First-principles data

## NaZn(CO3)(OH) in Pc
DFT-r2SCAN results
C11: 96.9 GPa
C12: 40.1 GPa
C13: 32.0 GPa
C22: 86.1 GPa
C23: 45.4 GPa
C33: 103 GPa

## UBi in R-3m
r²SCAN+rVV10 results
C11: 88.9 GPa
C12: 24.3 GPa
C13: 51.3 GPa
C33: 98.0 GPa
C44: 52.3 GPa
C14: -25.2 GPa

## K2UTcO6 in Fm-3m
DFT-r2SCAN results
C11: 335 GPa
C12: 79.8 GPa
C44: 64.5 GPa

## Ag4HgSi2S7 in Cc
DFT-r2SCAN results
C11: 82.5 GPa
C12: 41.1 GPa
C13: 48.6 GPa
C22: 66.1 GPa
C23: 41.0 GPa
C33: 78.4 GPa

## Hf4RhAu in P4/mmm
DFT-r2SCAN results
C11: 233 GPa
C12: 105 GPa
C13: 120 GPa
C33: 195 GPa
C44: 80.5 GPa
C66: 59.7 GPa

## Tl2B2Se7 in C2/c
r²SCAN+rVV10 results
C11: 43.8 GPa
C12: 21.4 GPa
C13: 17.5 GPa
C22: 27.5 GPa
C23: 19.8 GPa
C33: 52.4 GPa

## Y4InGa3 in Pmm2
DFT-r2SCAN results
C11: 118 GPa
C12: 52.2 GPa
C13: 36.3 GPa
C22: 107 GPa
C23: 41.2 GPa
C33: 140 GPa

## Zr(HPO3)2 in P-3
r²SCAN+rVV10 results
C15: 3.6 GPa

## Ca2LaNi6Zn9 in P6/mmm
DFT-r2SCAN results
C11: 146 GPa
C12: 70.5 GPa
C13: 70.0 GPa
C33: 166 GPa
C44: 40.4 GPa

## CaMgSi in P21/m
DFT-r2SCAN results
C46: 0.7 GPa

## CaAl3(BO3)4 in R32
DFT-r2SCAN results
C11: 381 GPa
C12: 186 GPa
C13: 92.6 GPa
C33: 234 GPa
C44: 71.6 GPa
C14: 23.8 GPa

## Ca3C3Se in P1
DFT-r2SCAN results
C24: -6.9 GPa
C25: -1.6 GPa
C26: -1.2 GPa
C34: 10.6 GPa
C35: -6.8 GPa
C36: -1.5 GPa

## Y3Pd7 in C2/m
DFT-r2SCAN results
C46: 2.0 GPa

## Sr4Ir2Ga3 in C2/m
DFT-r2SCAN results
C46: -11.3 GPa

## CaSc3Pd4 in P4/mmm
DFT-r2SCAN results
C11: 138 GPa
C12: 77.2 GPa
C13: 66.8 GPa
C33: 158 GPa
C44: 33.1 GPa
C66: 41.8 GPa

## cyanochroite (K2Cu(SO4)2·6H2O)
DFT-r2SCAN results
C44: 10.6 GPa
C55: 18.4 GPa
C66: 9.7 GPa
C15: -5.9 GPa
C25: 1.8 GPa
C35: -1.9 GPa

## Ca3Si2N2 in P21/m
DFT-r2SCAN results
C46: -4.6 GPa

## SmSI in R-3m
r²SCAN+rVV10 results
C11: 54.6 GPa
C12: 30.9 GPa
C13: 14.0 GPa
C33: 28.2 GPa
C44: 9.5 GPa
C14: 0.2 GPa

## Ba3Ag2In in P4/mmm
DFT-r2SCAN results
C11: 37.4 GPa
C12: 19.6 GPa
C13: 17.7 GPa
C33: 40.9 GPa
C44: 14.6 GPa
C66: 17.5 GPa

## SrCrSn(PO4)3 in R-3
r²SCAN+U results
C15: 2.1 GPa

## Lu3BC3 in Cmcm
DFT-r2SCAN results
C11: 284 GPa
C12: 54.5 GPa
C13: 48.7 GPa
C22: 271 GPa
C23: 92.7 GPa
C33: 235 GPa

## La2Rh2Sn3 in C2/m
DFT-r2SCAN results
C44: 47.1 GPa
C55: 34.2 GPa
C66: 28.2 GPa
C15: 8.4 GPa
C25: -11.5 GPa
C35: 12.9 GPa

## CaNiP2O7 in P-1
r²SCAN+U results
C45: -8.7 GPa
C46: 5.2 GPa
C56: 11.4 GPa

## Ba2CaSb2 in P21/c
r²SCAN+rVV10 results
C11: 45.3 GPa
C12: 23.9 GPa
C13: 15.0 GPa
C22: 39.3 GPa
C23: 21.7 GPa
C33: 51.7 GPa